Computed values

BeAl4B2O10 (P21/c), compare: mixture | LDA | DFT-LDA atomic volume 7.67 A^3/atom | LDA-calculated formation enthalpy ΔHf at 0 K -3.170 eV atom⁻¹